compound, symmetry, functional, result
RhPt4Cu3, "I4/mmm, tetragonal", r²SCAN, rhodium electric field gradient (V_zz) 2.54 ×10²¹ V/m²; η of the EFG at Rh 0.00
Ti8In4CN3, P-3m1, r²SCAN, carbon electric field gradient (V_zz) 0.23 ×10²¹ V/m²; η of the EFG at C 0.00
YCo4B4, "P4_2/nmc, tetragonal", r²SCAN, yttrium electric field gradient (V_zz) -4.00 ×10²¹ V/m²; η of the EFG at Y 0.02; cobalt electric field gradient (V_zz) -2.16 ×10²¹ V/m²; η of the EFG at Co 0.81; abs(C_Q) for Co 22.0 MHz; highest zero-field quadrupole resonance frequency of the Co nuclei 4.38 MHz
GeS, P21/m, r²SCAN+rVV10, germanium electric field gradient (V_zz) -8.46 ×10²¹ V/m²; η of the EFG at Ge 0.53; abs(C_Q) for Ge 40.1 MHz; highest zero-field quadrupole resonance frequency of the Ge nuclei 6.53 MHz; sulfur electric field gradient (V_zz) -3.42 ×10²¹ V/m²; η of the EFG at S 0.81
SrHf3As4, "P6_3/mmc, hexagonal", r²SCAN, strontium electric field gradient (V_zz) -4.53 ×10²¹ V/m²; η of the EFG at Sr 0.00; abs(C_Q) for Sr 33.4 MHz; highest zero-field quadrupole resonance frequency of the Sr nuclei 5.57 MHz
Pt5Zn2Ga, "Pbam, orthorhombic", r²SCAN, zinc electric field gradient (V_zz) 1.90 ×10²¹ V/m²; η of the EFG at Zn 0.26; abs(C_Q) for Zn 5.59 MHz; highest zero-field quadrupole resonance frequency of the Zn nuclei 1.66 MHz; gallium electric field gradient (V_zz) 5.86 ×10²¹ V/m²; η of the EFG at Ga 0.41
Ti2Mo2Rh, "I4/mmm, tetragonal", r²SCAN, titanium electric field gradient (V_zz) -0.15 ×10²¹ V/m²; η of the EFG at Ti 0.00; abs(C_Q) for Ti 0.923 MHz; highest zero-field quadrupole resonance frequency of the Ti nuclei 0.198 MHz; molybdenum electric field gradient (V_zz) 3.86 ×10²¹ V/m²; η of the EFG at Mo 0.00
Cu2NiSiO5, "C2/m, monoclinic", r²SCAN+U, nickel electric field gradient (V_zz) 3.98 ×10²¹ V/m²; η of the EFG at Ni 0.10; abs(C_Q) for Ni 15.6 MHz; highest zero-field quadrupole resonance frequency of the Ni nuclei 7.81 MHz; silicon electric field gradient (V_zz) -2.34 ×10²¹ V/m²; η of the EFG at Si 0.76
Mg2Au6Sn, "C2/m, monoclinic", r²SCAN, magnesium electric field gradient (V_zz) 0.29 ×10²¹ V/m²; η of the EFG at Mg 0.81; abs(C_Q) for Mg 1.39 MHz; highest zero-field quadrupole resonance frequency of the Mg nuclei 0.380 MHz; tin electric field gradient (V_zz) 6.76 ×10²¹ V/m²; η of the EFG at Sn 0.64
Ag2GaSnS4, "I-4, tetragonal", r²SCAN, gallium electric field gradient (V_zz) 0.37 ×10²¹ V/m²; η of the EFG at Ga 0.00; abs(C_Q) for Ga 1.52 MHz; highest zero-field quadrupole resonance frequency of the Ga nuclei 0.759 MHz; tin electric field gradient (V_zz) -2.36 ×10²¹ V/m²; η of the EFG at Sn 0.00
BaAg4Al, "P-6m2, hexagonal", r²SCAN, barium electric field gradient (V_zz) 11.9 ×10²¹ V/m²; η of the EFG at Ba 0.00; abs(C_Q) for Ba 67.7 MHz; highest zero-field quadrupole resonance frequency of the Ba nuclei 33.8 MHz; aluminum electric field gradient (V_zz) -0.83 ×10²¹ V/m²; η of the EFG at Al 0.00
MgRh3B, "P6_3/mmc, hexagonal", r²SCAN, magnesium electric field gradient (V_zz) 0.38 ×10²¹ V/m²; η of the EFG at Mg 0.00; abs(C_Q) for Mg 1.85 MHz; highest zero-field quadrupole resonance frequency of the Mg nuclei 0.554 MHz; rhodium electric field gradient (V_zz) 3.47 ×10²¹ V/m²; η of the EFG at Rh 0.92
RaVSi2O7, "I4/mmm, tetragonal", r²SCAN+U, silicon electric field gradient (V_zz) -1.78 ×10²¹ V/m²; η of the EFG at Si 0.65
Rb2TcI2Cl4, I4/mmm, r²SCAN+rVV10, rubidium electric field gradient (V_zz) 1.19 ×10²¹ V/m²; η of the EFG at Rb 0.00; abs(C_Q) for Rb 3.86 MHz; highest zero-field quadrupole resonance frequency of the Rb nuclei 1.93 MHz; technetium electric field gradient (V_zz) 4.10 ×10²¹ V/m²; η of the EFG at Tc 0.00
chalcopyrite NaPN2, I-42d, r²SCAN, nitrogen electric field gradient (V_zz) 6.13 ×10²¹ V/m²; η of the EFG at N 0.10; abs(C_Q) for N 3.03 MHz; highest zero-field quadrupole resonance frequency of the N nuclei 2.35 MHz
Ca3Ag, Pnma, r²SCAN, silver electric field gradient (V_zz) 4.23 ×10²¹ V/m²; η of the EFG at Ag 0.57
Sr2PdPt3Si4, "P-4m2, tetragonal", r²SCAN, strontium electric field gradient (V_zz) 2.11 ×10²¹ V/m²; η of the EFG at Sr 0.40; abs(C_Q) for Sr 15.6 MHz; highest zero-field quadrupole resonance frequency of the Sr nuclei 2.56 MHz; palladium electric field gradient (V_zz) 6.37 ×10²¹ V/m²; η of the EFG at Pd 0.00
In2Cr2TiS6, "C2/m, monoclinic", r²SCAN, indium electric field gradient (V_zz) -4.10 ×10²¹ V/m²; η of the EFG at In 0.05; abs(C_Q) for In 76.6 MHz; highest zero-field quadrupole resonance frequency of the In nuclei 12.8 MHz; chromium electric field gradient (V_zz) -0.70 ×10²¹ V/m²; η of the EFG at Cr 0.71
RbAgI3, "Cmc2_1, orthorhombic", r²SCAN+rVV10, rubidium electric field gradient (V_zz) -2.45 ×10²¹ V/m²; η of the EFG at Rb 0.19; abs(C_Q) for Rb 7.92 MHz; highest zero-field quadrupole resonance frequency of the Rb nuclei 3.98 MHz; silver electric field gradient (V_zz) 7.97 ×10²¹ V/m²; η of the EFG at Ag 0.52
Tl2Cu2TiTe4, "C222, orthorhombic", r²SCAN+rVV10, tellurium electric field gradient (V_zz) 12.9 ×10²¹ V/m²; η of the EFG at Te 0.87
Na2Mn3Br8, R-3m, r²SCAN+U+rVV10, sodium electric field gradient (V_zz) -0.46 ×10²¹ V/m²; η of the EFG at Na 0.00; abs(C_Q) for Na 1.16 MHz; highest zero-field quadrupole resonance frequency of the Na nuclei 0.582 MHz; manganese electric field gradient (V_zz) 0.69 ×10²¹ V/m²; η of the EFG at Mn 0.27
PtInSi, "P4/nmm, tetragonal", r²SCAN, indium electric field gradient (V_zz) -1.12 ×10²¹ V/m²; η of the EFG at In 0.00; abs(C_Q) for In 20.9 MHz; highest zero-field quadrupole resonance frequency of the In nuclei 3.48 MHz; silicon electric field gradient (V_zz) 0.22 ×10²¹ V/m²; η of the EFG at Si 0.00
Cu2MnCr3Se8, R-3m, r²SCAN, copper electric field gradient (V_zz) 0.16 ×10²¹ V/m²; η of the EFG at Cu 0.00; abs(C_Q) for Cu 0.834 MHz; highest zero-field quadrupole resonance frequency of the Cu nuclei 0.417 MHz; manganese electric field gradient (V_zz) -0.45 ×10²¹ V/m²; η of the EFG at Mn 0.00
C10H8N2O2S, P-1, r²SCAN+rVV10, sulfur electric field gradient (V_zz) -19.8 ×10²¹ V/m²; η of the EFG at S 0.26; abs(C_Q) for S 33.1 MHz; highest zero-field quadrupole resonance frequency of the S nuclei 16.8 MHz